First-principles data

face-centered cubic Pd(100) deposited on orthorhombic GeAsSe(001); r²SCAN+rVV10 (remark: this method failed a lab check: work of separation); work of separation: 1.76 J/m²
cubic Li4LaCu3F12 (Im-3, No. 204); r²SCAN+U; colour CIELAB (L*): 29; colour CIELAB (a*): 0.00; colour CIELAB (b*): -1; colour CIELAB (C*): 1
hexagonal KLuO2 (P63/mmc, No. 194); PBE0; theoretical smallest direct gap: 6.068 eV; shear modulus (Hill average): 55.57 GPa; Young's modulus (Hill average): 138.8 GPa; elastic constant C11: 216.5 GPa; elastic constant C12: 57.83 GPa; elastic constant C13: 32.07 GPa
triclinic NaMo6Cl13 (001) (P-1, No. 2), top layer Cl, then Cl and Cl, from the bulk band edges; r²SCAN+U+rVV10; surface electron affinity: 3.43 eV
monoclinic UBr2Cl2 (C2/m, No. 12); r²SCAN+rVV10; nearest neighbours (U–Br): 2.65 Å; nearest neighbours (U–Cl): 2.72 Å
CaTe2O5 (P21/c), Ni on Te's site, site 4e at 0.35 0.14 0.49, in the growth that favours it most; r²SCAN with HSE06 band edges; formation energy with Fermi level at valence band top (charge -4): 14.71 eV
tetragonal SrGaAlS4 (P4/nbm, No. 125), F_S center; r²SCAN with HSE06 band edges; transition level above valence band (+1/0): 2.80 eV; transition level below conduction band (+1/0): 0.94 eV; transition level above valence band (0/-1): 2.89 eV; transition level below conduction band (0/-1): 0.86 eV
hexagonal LaNiSb (P63/mmc, No. 194); r2SCAN; colour CIELAB (L*): 71; colour CIELAB (a*): 2; colour CIELAB (b*): 9; colour CIELAB (C*): 9
monoclinic HfTiS4 (C2/m, No. 12), electrons; HSE06 + spin-orbit coupling; Seebeck coefficient at 900 K (doping 1e+18 per cm³): -595 μV/K; Seebeck coefficient at 900 K (doping 1e+19 per cm³): -553 μV/K; Seebeck coefficient at 900 K (doping 1e+20 per cm³): -358 μV/K; Seebeck coefficient at 900 K (doping 1e+21 per cm³): -176 μV/K
monoclinic Ba6P2N (P21/c, No. 14); r²SCAN+rVV10; effective density of valence states at 300 K: 8e+19 per cm³; distance to the next valence band of its spin: 0.19 eV; distance to the valence top of the other spin: 0.24 eV
orthorhombic NaEuAsS4 (Ama2, No. 40); r2SCAN; mean on site force constant (Na): 33 N/m; mean on site force constant (Eu): 69 N/m; mean on site force constant (As): 299 N/m; mean on site force constant (S): 108 N/m
tetragonal LaPtAuSn2 (P4/nmm, No. 129); r2SCAN; states at the Fermi level per eV per atom of its element (La 5d): 0.53; states at the Fermi level per eV per atom of its element (La 4f): 0.12; states at the Fermi level per eV per atom of its element (Pt 5d): 0.16; states at the Fermi level per eV per atom of its element (Au 5d): 0.077; states at the Fermi level per eV per atom of its element (Sn 5s): 0.039; states at the Fermi level per eV per atom of its element (Sn 5p): 0.29
orthorhombic TiMo5 (Cmmm, No. 65); r2SCAN; nearest neighbours (Mo–Mo): 2.69 Å; nearest neighbours (Ti–Mo): 2.73 Å
monoclinic BaMnSe2 (P21/c, No. 14); r²SCAN+rVV10; field gradient Vzz (Ba): 4.21 ×10²¹ V/m²; field gradient's asymmetry (Ba): 0.74; quadrupole coupling size (Ba): 24.0 MHz; highest NQR line (Ba): 13.0 MHz; field gradient Vzz (Mn): 2.00 ×10²¹ V/m²; field gradient's asymmetry (Mn): 0.95
tetragonal Rb2CaCuBr6 (P4/mmm, No. 123); r²SCAN+rVV10; magnetic moment: 0.00 μB per atom
tetragonal FePd2Pt5 (I4/mmm, No. 139); r2SCAN; resistivity times mean free path along worst axis: 14.1 ×10⁻¹⁶ Ω m²; spin polarisation of current: 4 %
triclinic C2H3KN8O2 (P-1, No. 2), electrons; r²SCAN + spin-orbit coupling; Seebeck coefficient at 900 K (doping 1e+18 per cm³): -742 μV/K; Seebeck coefficient at 900 K (doping 1e+19 per cm³): -544 μV/K; Seebeck coefficient at 900 K (doping 1e+20 per cm³): -346 μV/K; Seebeck coefficient at 900 K (doping 1e+21 per cm³): -146 μV/K
monoclinic C8H22I4N2Pb (P21/c, No. 14); r²SCAN+rVV10; formation energy: -0.30 eV per atom
MoCr5AlGa (Pmm2); PET-MAD-S 1.6 (machine-learned potential); volume: 12.4 Å³ per atom
YPS4 (I41/acd), La on Y's site, site 8a at 0 0.25 0.38, in the growth that favours it most; r²SCAN with HSE06 band edges; formation energy with Fermi level at valence band top (charge 0): 0.07 eV
tetragonal TiMo2 (I4/mmm, No. 139); r2SCAN; bulk modulus: 203 GPa
Y6Te2Se (C2/m); r²SCAN+rVV10; mean Bader charge (Y): 0.89 e; mean Bader charge (Te): -1.78 e; mean Bader charge (Se): -1.77 e
monoclinic tristrontium tungstate (Sr3WO6) (P21/c, No. 14); r2SCAN; highest polar longitudinal frequency: 705 cm-1
orthorhombic NaGaCl2F2 (Cmcm, No. 63); r2SCAN; energy above hull: 41 meV/atom; cohesive energy: 3.65 eV/atom; density: 2.83 g/cm³
monoclinic In7GaO12 (C2/c, No. 15), at 300 K; r2SCAN; frequency below which heat is carried (50%): 56 cm-1; frequency below which heat is carried (90%): 122 cm-1
orthorhombic BeSnAsP (I212121, No. 24), Sb_Sn center, in the growth that favours it most; r²SCAN with HSE06 band edges (remark: further charges may be stable); formation energy with Fermi level in mid gap: 1.20 eV
glassy Al40O60, Te_Al center, mean over sites; HSE06 (remark: this method failed its lab check; a learned potential made the glass); transition level above valence band (+3/+1): 0.65 eV; transition level below conduction band (+3/+1): 4.82 eV
γ-Sr2GeSe4, holes; HSE06 + spin-orbit coupling; highest power factor over relaxation time (300 K): 9.8 ×10¹⁰ W/(m K² s); highest power factor over relaxation time (600 K): 19 ×10¹⁰ W/(m K² s); highest power factor over relaxation time (900 K): 22 ×10¹⁰ W/(m K² s)
amorphous Sb30Si15Se55; r²SCAN+rVV10 (remark: a learned potential made the glass; this method failed its lab check; its conductivities tend to be low); Allen-Feldman thermal conductivity (100 K): 0.125 W/(m K); Allen-Feldman thermal conductivity (150 K): 0.132 W/(m K); Allen-Feldman thermal conductivity (200 K): 0.136 W/(m K); Allen-Feldman thermal conductivity (250 K): 0.138 W/(m K); Allen-Feldman thermal conductivity (400 K): 0.140 W/(m K); Allen-Feldman thermal conductivity (500 K): 0.140 W/(m K)
monoclinic Fe2TaS3 (P21/m, No. 11); r²SCAN+rVV10; exfoliation energy: 20.9 meV/Å²; exfoliation energy: 63 meV/atom; exfoliation energy from a better stacking: 21.3 meV/Å²; layer states at Fermi level: 0.21 per eV per atom; layer band overlap: 0.31 eV
orthorhombic Ba3OTe2 (Pnma, No. 62); r²SCAN+rVV10; mean phonon frequency (Ba): 88 cm-1; mean phonon frequency (O): 275 cm-1; mean phonon frequency (Te): 82 cm-1
γ-sodium aluminate; r2SCAN; hole mass (in the ab plane): 3.8 m_e; hole mass (along c): 2.8 m_e